Computed values

Q: What does r²SCAN+rVV10 give for NaLiIn2I4 [P2/m]?
A: The mean electron effective mass is 0.44 m_e.

Q: What does r²SCAN+rVV10 give for the barium strontium sulfide Ba₄SrS₅ [Immm]?
A: The energy above hull is 12 meV/atom, the cohesive energy is 5.07 eV/atom and the density is 4.19 g/cm³.

Task: estimate the r²SCAN+U result for the calcium manganese oxide CaMn₄O₈ [R-3m].
Answer: interband onset 0.99 eV, sunlight absorbed by an opaque piece 82 %, daylight through a 10 nm film 89 %, width of hyperbolic range 0.00 eV and mean interband ε2 from 800 to 2500 nm 1.1

Q: What does r²SCAN with HSE06 band edges give for the point defect Siᵢ in high-pressure clinoenstatite (magnesium metasilicate) (Δμ at the growth limit of lowest defect ΔH_f)?
A: The formation energy with Fermi level in mid gap is 5.64 eV.

Q: What does DFT-HSE06 give for cadmium(II) oxide [Fm-3m] (remark: doubtful: the average over energy may be far from the value at the Fermi level itself, and can even change the other way)?
A: The density of states within about 0.4 eV of the Fermi level is 0.022 states/eV per atom.

Task: estimate the r²SCAN with HSE06 band edges result for interstitial Si in olivine-type Mg2SiS4 [Pnma].
Answer: transition level above valence band (+4/+2) 1.20 eV, transition level below conduction band (+4/+2) 2.83 eV, transition level above valence band (+2/0) 2.03 eV, transition level below conduction band (+2/0) 1.99 eV, transition level above valence band (0/-1) 2.95 eV and transition level below conduction band (0/-1) 1.08 eV

Q: What does DFT-r2SCAN give for the tantalum cobalt phosphide Ta₂CoP [P2₁/m]?
A: The nearest neighbours (Co–P) is 2.20 Å, the nearest neighbours (Ta–Co) is 2.55 Å and the nearest neighbours (Ta–P) is 2.57 Å.

Q: What does r²SCAN with HSE06 band edges give for calcium scandium oxide [Cmcm]?
A: The p type limit above valence band is 1.19 eV and the n type limit below conduction band is -0.84 eV.

Task: estimate the DD-r²SCANH with spin-orbit coupling result for chalcopyrite silver aluminium telluride.
Answer: theoretical band gap 2.19 eV
Measurements on it find a band gap of 2.27 eV.

Task: estimate the r²SCAN+rVV10 result for the sodium lanthanum cerium sulfide Na₄La₃CeS₈ [R-3m] (at T = 300 K).
Answer: frequency below which heat is carried in 100 nm grains (50%) 69 cm-1 and frequency below which heat is carried in 100 nm grains (90%) 115 cm-1

Q: What does DFT-r2SCAN give for Zn2SO [Pmc21]?
A: The theoretical band gap is 1.52 eV.
Measurements on ZnO0.5S0.5 (alloy) find a band gap of 2.6 eV (films by pulsed laser deposition and ALD).

Q: What does AFQMC on cohesion (against r²SCAN) give for cubic potassium metaaluminate?
A: The correction by AFQMC to the cohesive energy is 0.00 eV per atom.

Task: estimate the r²SCAN+rVV10 result for La2YSb3 [C2/m].
Answer: states at the Fermi level per eV per atom of its element (La 5d) 0.094, states at the Fermi level per eV per atom of its element (La 4f) 0.023, states at the Fermi level per eV per atom of its element (Y 4d) 0.077, states at the Fermi level per eV per atom of its element (Sb 5s) 0.00 and states at the Fermi level per eV per atom of its element (Sb 5p) 0.074

Task: estimate the DFT-r2SCAN result for the lanthanum copper nitride La₄Cu₂N [I4/mmm].
Answer: states at the Fermi level per eV per atom of its element (La 5d) 1.19, states at the Fermi level per eV per atom of its element (La 4f) 0.092, states at the Fermi level per eV per atom of its element (Cu 3d) 0.097 and states at the Fermi level per eV per atom of its element (N 2p) 0.072

Q: What does DFT-r2SCAN give for Rh2CuSi [Fm-3m]?
A: The shear modulus is 87.2 GPa, the Young's modulus is 234 GPa, the Poisson ratio is 0.34, the density is 9.92 g/cm³, the hydrostatic bulk modulus is 248 GPa and the universal anisotropy index is 0.08.

Q: What does r²SCAN+D3(BJ) give for the lanthanum platinum iodide LaPtI [P-3m1] (+0.75% (0001) biaxial strain) (remark: without LO-TO splitting)?
A: The highest zone-center phonon frequency is 167 cm-1.